Simulation summary

- 3C-C (thickness 10 µm, doping 2e15 cm⁻³): Quantum ESPRESSO (PBE) breakdown voltage 2110 V, peak field at breakdown 2.43 MV/cm, holes' ionisation threshold 6.30 eV